crystal; space group; case; functional; result
Ba3Te2S; P-3m1, no. 164; -; r2SCAN+rVV10; "mean Ba on-site force constant 63 N/m; mean Te on-site force constant 61 N/m; mean S on-site force constant 49 N/m"
RhCo3La2As4; P-4m2, no. 115; -; r2SCAN meta-GGA; "principal EFG component Vzz at the La site -1.40 ×10²¹ V/m²; lanthanum electric field gradient (EFG) asymmetry parameter 0.95; absolute value of the nuclear quadrupole coupling constant of lanthanum 6.99 MHz; highest zero-field quadrupole resonance frequency of the La nuclei 1.35 MHz; principal EFG component Vzz at the Rh site -2.05 ×10²¹ V/m²; rhodium electric field gradient (EFG) asymmetry parameter 0.00"
InAlV4C2; P-3m1, no. 164; superlattice with 2/2 periodicity; DFT-LDA; calculated bandgap energy 0.00 eV
ilmenite-type zinc metastannate; -; uniaxially strained by +1% along [0001]; DFT-LDA; directional harmonic mean hole mass ⟨1/mh*⟩⁻¹ 2.025 m0
Ni2Pd2TiZr2As4; Pm, no. 6; (001) biaxial strain, ε = +3%; DFT (PBEsol); "reflectance (589 nm) 51.17 %; index of refraction at 589 nm 3.610; extinction coefficient k at 589 nm 2.885; index of refraction at 193 nm 1.790; extinction coefficient k at 193 nm 2.150"
SrTeO4; R-3m; -; DFT (PBEsol); "average high-frequency dielectric constant 6.494; n∞ (orientational average) 2.548; lowest zone-centre optic mode frequency (negative when imaginary) 40.89 cm^-1"
HgGa4Sb4Te; R3m; -; r2SCAN+rVV10; "shear elastic modulus 29 GPa; E 74 GPa"
Au2SnSb; R-3m; -1.5% biaxial strain in the (11-20) plane; rMS-RPBEl; volume per atom 22.6 A^3/atom
Zr2N; Pnnm, no. 58; -; HSE06 hybrid DFT; electronic DOS in a window of about ±0.2 eV centered on the Fermi energy 0.354 states/eV per atom
BaSi6ON8; Imm2, no. 44; C-for-O substitution, in the growth limit that most favours this defect; r2SCAN with HSE06 band edges; E_form (EF at midgap) 3.07 eV
Zr8AgAuIn2; C2/m; -; OFR2; volume per atom 21.2 A^3/atom
MgSrSi; Pnma, no. 62; -; HSE06 with spin–orbit coupling; "S (undoped, 300 K) -137 μV/K; S (undoped, 600 K) -107 μV/K; S (undoped, 900 K) -71 μV/K"